First-principles data

orthorhombic Ta6Ag3Au (#38) by r²SCAN -> unit cell volume (Z = 2) 350.5 Å³
L12 Ag3In by r²SCAN -> volume of the unit cell 73.60 Å³, number of atoms in the cell 4
orthorhombic Mn2V3O5 (#71) by r2SCAN+U -> unit-cell volume 208.8 Å³, number of atoms in the cell 20, volume per atom 10.44 Å³
monoclinic Y4CI5 (#12) by optB86b-vdW -> cell volume (20 atoms) 601.0 Å³, volume per atom 30.05 Å³
orthorhombic Rb2SrF4 (#64) by r²SCAN -> volume of the conventional unit cell 615.7 Å³, number of atoms in the cell 28
monoclinic In3AlGaN5 (#8) by GGA-PBEsol -> unit cell volume 269.7 Å³, number of atoms in the cell 20
monoclinic Hg2AuTe2F (#6) by r2SCAN+D4 -> volume of the conventional unit cell 309.4 Å³, number of formula units Z 2
tetragonal NiAu2Zn (#99) by PET-OMat-S (machine-learned potential) -> volume of the conventional unit cell (Z = 1) 60.36 Å³